Computed values

When CdSiAs2(101) [I-42d] on MgSiAs2(101) [I-42d], lattice match 2 is calculated with r²SCAN+rVV10 with dielectric-dependent hybrid r²SCAN band edges (remark: not checked against measurements), the valence-band offset (CdSiAs2 minus MgSiAs2) is 0.46 eV and the conduction-band offset (CdSiAs2 minus MgSiAs2) is 0.03 eV.
When orthorhombic Ba6SrZnSn8O24 [Amm2, #38] is calculated with r²SCANh, the V/N is 13.8 Å3/atom.